{"compound": "scandium monosulfide", "space_group": "P6_3/mmc", "method": "PET-OMAD-S (machine-learned potential)", "unit-cell volume (4 atoms) [Å³]": 69.47}
{"compound": "Ru3MoGe4", "space_group": "R3", "method": "PBEsol", "unit-cell volume (hexagonal axes, 24 atoms) [Å³]": 343.1}
{"compound": "HfScCu2Si2", "space_group": "P21/m", "method": "PBEsol", "unit-cell volume [Å³]": 179.9, "number of formula units Z": 2}
{"compound": "ZrTiSe4", "space_group": "Pmmn", "method": "LDA", "remark": "doubtful: it relaxed to a cell whose proportions differ from the given one's by over 8%", "unit-cell volume (12 atoms) [Å³]": 282.0}